Calculated properties

* Mg1 Ni2 Ti2 (P4/mbm, No. 127): r²SCAN wavelength at the reflectance minimum 410 nm, reflectance at the local minimum of the reflection spectrum 48 %
* Zr3Ir2Zn (P4/mmm): r²SCAN wavelength at the reflectance minimum 410 nm, reflectance at the local minimum of the reflection spectrum 40 %
* KIr4O8 (I4/m): r²SCAN wavelength at the reflectance minimum 570 nm, reflectance at the local minimum of the reflection spectrum 13 %
* Al1 La1 N1 Ni1 (P4/nmm, No. 129): r²SCAN wavelength at the reflectance minimum 630 nm, reflectance at the local minimum of the reflection spectrum 31 %
* Ca4 H10 Pu1 (R3̄m, No. 166): r²SCAN wavelength at the reflectance minimum 600 nm, reflectance at the local minimum of the reflection spectrum 9 %
* Au2 Pd1 Y1 (Fmmm, No. 69): r²SCAN wavelength at the reflectance minimum 520 nm, reflectance at the local minimum of the reflection spectrum 42 %
* H5 Li4 Rh1 (I4/mmm, No. 139): r²SCAN wavelength at the reflectance minimum 460 nm, reflectance at the local minimum of the reflection spectrum 10 %
* Sr4Au3Zn (Pmm2): r²SCAN wavelength at the reflectance minimum 400 nm, reflectance at the local minimum of the reflection spectrum 33 %
* In1 N2 Sb1 Sc4 (P6̄m2, No. 187): r²SCAN wavelength at the reflectance minimum 400 nm, reflectance at the local minimum of the reflection spectrum 37 %
* Ge1 Ir1 Zn1 (P4/nmm, No. 129): r²SCAN wavelength at the reflectance minimum 470 nm, reflectance at the local minimum of the reflection spectrum 37 %
* Cu4 In1 Sc1 (F4̄3m, No. 216): r²SCAN wavelength at the reflectance minimum 410 nm, reflectance at the local minimum of the reflection spectrum 51 %
* Co1 Ru3 Zr4 (P4/mmm, No. 123): r²SCAN wavelength at the reflectance minimum 460 nm, reflectance at the local minimum of the reflection spectrum 49 %
* CaLaPd4Al2 (P-6m2): r²SCAN wavelength at the reflectance minimum 480 nm, reflectance at the local minimum of the reflection spectrum 37 %
* CuPd2Te2 (Ibam): r²SCAN wavelength at the reflectance minimum 440 nm, reflectance at the local minimum of the reflection spectrum 40 %
* Al3 Ru1 Y10 (P6₃/mmc, No. 194): r²SCAN wavelength at the reflectance minimum 630 nm, reflectance at the local minimum of the reflection spectrum 52 %
* Al1 Au1 Mo1 Ti1 (Pmmm, No. 47): r²SCAN wavelength at the reflectance minimum 530 nm, reflectance at the local minimum of the reflection spectrum 50 %
* Ba1 Ce1 Cu1 S4 (P2₁/m, No. 11): r²SCAN wavelength at the reflectance minimum 400 nm, reflectance at the local minimum of the reflection spectrum 17 %
* ordered Zr₀.₂Ti₀.₈Mn (P4/mmm, No. 123): r²SCAN wavelength at the reflectance minimum 550 nm, reflectance at the local minimum of the reflection spectrum 43 %
* C1 Mg1 Sc1 Y2 (P4/mmm, No. 123): r²SCAN wavelength at the reflectance minimum 720 nm, reflectance at the local minimum of the reflection spectrum 40 %
* Pd1 Pt1 Rh6 (P4/mmm, No. 123): r²SCAN wavelength at the reflectance minimum 420 nm, reflectance at the local minimum of the reflection spectrum 76 %
* As1 Pd1 Sr1 (P6̄m2, No. 187): r²SCAN wavelength at the reflectance minimum 690 nm, reflectance at the local minimum of the reflection spectrum 32 %
* Cd1 Lu1 Sn1 (I4/mmm, No. 139): r²SCAN wavelength at the reflectance minimum 670 nm, reflectance at the local minimum of the reflection spectrum 47 %
* Co2 Fe2 Y1 (I4/mmm, No. 139): r²SCAN wavelength at the reflectance minimum 440 nm, reflectance at the local minimum of the reflection spectrum 51 %
* Mg15Hf (P-6m2): r²SCAN wavelength at the reflectance minimum 530 nm, reflectance at the local minimum of the reflection spectrum 78 %
* Ag1 Cu1 Zn1 (Imm2, No. 44): r²SCAN wavelength at the reflectance minimum 410 nm, reflectance at the local minimum of the reflection spectrum 31 %
* Ag2 Ir1 Mg8 (Immm, No. 71): r²SCAN wavelength at the reflectance minimum 580 nm, reflectance at the local minimum of the reflection spectrum 55 %
* CaY2MgAu4 (R-3m): r²SCAN wavelength at the reflectance minimum 520 nm, reflectance at the local minimum of the reflection spectrum 38 %
* La2NiBi4 (P-4m2): r2SCAN+rVV10 wavelength at the reflectance minimum 520 nm, reflectance at the local minimum of the reflection spectrum 38 %
* Al1 Ca1 Si1 (I4₁md, No. 109): r²SCAN wavelength at the reflectance minimum 480 nm, reflectance at the local minimum of the reflection spectrum 37 %
* Cu2 Pd1 Sn1 (Pmmn, No. 59): r²SCAN wavelength at the reflectance minimum 510 nm, reflectance at the local minimum of the reflection spectrum 37 %
* ZrFe4Al (F-43m): r²SCAN wavelength at the reflectance minimum 430 nm, reflectance at the local minimum of the reflection spectrum 47 %
* Cd2 F6 Rb1 (P3̄1m, No. 162): r²SCAN wavelength at the reflectance minimum 600 nm, reflectance at the local minimum of the reflection spectrum 29 %